First-principles data

Q: What does DFT (r2SCAN) give for LaY3Pd2 in Pmc21, #26?
A: The absorption cross section per particle volume (C_abs/V) for a small sphere immersed in water, 400 to 700 nm is 22 μm²/μm³ and the absorption cross section per particle volume (C_abs/V) for a small sphere immersed in water, 700 to 1350 nm is 6.4 μm²/μm³.

Task: estimate the PET-OMat-S (machine-learned potential) result for Ti3RhCo5Ir3 in P2/m, #10.
Answer: isotropic aggregate V_S 3.176 km/s and θ_D from the mean sound velocity 448.9 K

Q: What does DFT (LDA) give for Zr2HfGa5 in I4mm, #107?
A: The D(E) averaged from about 0.2 eV below to about 0.2 eV above E_F is 0.433 states/eV per atom.

Q: What does DFT (r2SCAN) give for LiBC4O8 in Pnma, #62?
A: The unsigned quadrupole coupling constant (QCC) of B is 0.506 MHz and the highest NQR transition frequency for B is 0.277 MHz.